1. AuCo2Fe2Ti (Imm2, orthorhombic), (001) plane strained biaxially by +1%: GGA-PBEsol (remark: doubtful) magnetic moment per atom 1.00 μ_B/atom
2. Cu2Mg4Y (P4_2/mnm, tetragonal): r²SCAN zz component of the Cu electric-field-gradient tensor in its principal axis system 1.96 ×10²¹ V/m², asymmetry parameter of the electric field gradient at Cu 0.43, magnitude of the Cu quadrupole coupling constant 10.4 MHz, highest-frequency Cu NQR line 5.36 MHz